MACE-MPA-0+D3(BJ) (machine-learned potential) predicts that YSiTe$_{3}$ (P$\bar{3}$1m) has a volume of the unit cell of 320.3 Å³ and a number of atoms in the cell of 10.

DFT (PBEsol) gives CaCu5-type LaNi$_{5}$ (P6/mmm) a cell volume V (Z = 1) of 82.08 Å³.

DFT (PBEsol) gives ScZr$_{4}$TiSn$_{4}$ (P4/m) a volume of the unit cell of 218.2 Å³ and a number of formula units Z of 1.

DFT-LDA gives BeTe (F-43m) a unit cell volume (8 atoms) of 172.0 Å³.

DFT (PBE) gives NbTi2O6 (C222) a unit cell volume of 388.2 Å³ and a number of atoms in the cell of 18.

DFT (PBEsol) predicts that PbSnO$_{3}$ (C2/m) has a cell volume V (20 atoms) of 308.9 Å³.

rev-vdW-DF2 predicts that Ne$_{63}$Li (Fm$\bar{3}$m) has a unit-cell volume (256 atoms) of 6106 Å³.

DFT (PBE) predicts that TiSnPt$_{2}$S$_{8}$ (C2/m) has a unit cell volume of 518.3 Å³ and a number of formula units Z of 2.